According to DFT (r2SCAN), MgCu4Ge [F-43m] has a shear modulus μ of 54.6 GPa, a modulus of elasticity of 142 GPa, a negative ratio of transverse to axial strain of 0.30, a density ρ of 7.21 g/cc, a B of 117 GPa and a universal anisotropic index of 0.17. At the DFT (r2SCAN) level, Rh6In5Al [Cmmm] shows a volume of 15.9 Å³/atom. According to DFT (r2SCAN), Sr5PtIn2 [Pbam] has a N(E_F) of 0.51 per eV per atom. According to r2SCAN shifted to the HSE06 gap, Cs3NdMo3O12 [Pnma] has a refractive index n_a at 589 nm of 1.84, a refractive index along the b axis at 589 nm of 1.86 and a refractive index n_c at 589 nm of 1.87. According to DFT (r2SCAN), ScPdAgZn [F-43m] has a wavelength of the dip in reflectivity of 570 nm and a dip reflectance of 27 %. At the r2SCAN+U level, KCr3F9 [Amm2] shows a volume of 14.4 Å³/atom. At the r2SCAN + spin-orbit coupling level, silver thioarsenite (Ag3AsS3) [R3c] shows a n_i(900 K) of 2.5e+16 cm^-3. According to r2SCAN + spin-orbit coupling, LiAgGaF5 [C2/c] has an energy separation of the spin-split valence bands of 0.00 meV, a spin-splitting parameter α of the valence band of 0.00 eV Å, a conduction-band spin splitting of 0.00 meV and a linear spin-splitting coefficient of the conduction band of 0.00 eV Å. At the optPBE-vdW level, TaRhPdAg [Pmmm] shows a volume of 16.1 Å³/atom. According to DFT (r2SCAN), La3Ag2Au4 [C2/m] has an ε″ (interband, 0.5 eV) of 64, an ε″ (interband, 0.75 eV) of 44, an ε″ (interband, 1 eV) of 36, an ε″ (interband, 1.25 eV) of 32, an ε″ (interband, 1.5 eV) of 21 and an ε″ (interband, 2 eV) of 7.6. At the DFT (r2SCAN) level, AgCu2GeSe4 [I-42m] shows a Ge 4p electron count per atom (filled states) of 2.2, a Se 4p electron count per atom (filled states) of 4.6 and a DOS-weighted average of E − E_F over occupied Se 4p states of -3.31 eV. At the DFT (r2SCAN) level, CuMgP2O7 [C2] shows a CBM effective mass of 20.00 m₀. According to DFT (r2SCAN), La4W3N10 [I4/mmm] has a resistivity–mean free path product along the worst axis of 371 ×10⁻¹⁶ Ω m². According to r2SCAN+rVV10, the PbCd2Se3(010) surface [C2/c] (18.5 Å thick) has a conduction band minimum below the vacuum level of 4.11 eV. According to r2SCAN+U, Cs4PuCl6 [Cmce] has a net magnetic moment μ of 0.55 μB per atom. At the OFR2 level, Y3As2Bi [P-3m1] shows a volume of 26.0 Å³/atom. According to r2SCAN + spin-orbit coupling, p-type transport in calcium gallate (CaGa2O4) [Ama2] has a S at carrier concentration 1e+18 cm⁻³ and T = 300 K of 557 uV/K, a S at carrier concentration 1e+19 cm⁻³ and T = 300 K of 360 uV/K, a S at carrier concentration 1e+20 cm⁻³ and T = 300 K of 176 uV/K and a S at carrier concentration 1e+21 cm⁻³ and T = 300 K of 54 uV/K. At the r2SCAN with HSE06 band edges level, a N vacancy in Mg3ZrTi2N6 [C2/m] (on the 8j site with fractional coordinates 0.25, 0.17, 0.27) (remark: further charges may be stable; By its imaginary polar vibration the perfect crystal would distort at 0 K, and these numbers are for the undistorted form) shows a triple donor level (2+/3+) above E_v of 0.96 eV, a triple donor level (2+/3+) below E_c of 0.56 eV, a double donor level (+/2+) above E_v of 1.45 eV and a double donor level (+/2+) below E_c of 0.06 eV. At the r2SCAN+rVV10 level, C5H7NO [P2_1/c] shows a ΔH_f of -0.26 eV/atom. At the DFT (r2SCAN) level, ScRh3P2 [C2/m] shows a Sc 3d electron count per atom (filled states) of 1.8, a DOS-weighted average of E − E_F over occupied Sc 3d states of -2.65 eV, a Rh 4d electron count per atom (filled states) of 8.2, a DOS-weighted average of E − E_F over occupied Rh 4d states of -3.36 eV, a P 3p electron count per atom (filled states) of 3.5 and a DOS-weighted average of E − E_F over occupied P 3p states of -5.28 eV. At the DFT (r2SCAN) level, LaPd2Al2 [P4/nmm] shows a perceptual lightness L* of 82, a color coordinate a* of -1, a color parameter b* of 10 and a colour coordinate C* (CIELAB) of 10. At the hybrid DFT (HSE06) level, K2NaMnO4 [Fddd] shows a magnitude of the largest Mn magnetic moment within atomic spheres of 1.56 Bohr magnetons. According to DFT-PBEsol, Ca2STe [R3m] has a single-crystal elastic constant C11 of 38.79 GPa, a single-crystal elastic constant C12 of 27.61 GPa, a single-crystal elastic constant C13 of 26.36 GPa, a single-crystal elastic constant C33 of 51.71 GPa and a single-crystal elastic constant C44 of -0.09 GPa. At the DFT (r2SCAN) level, the InV3O9(10-1) surface [C2/c] shows a surface energy per unit area of 0.74 J/m².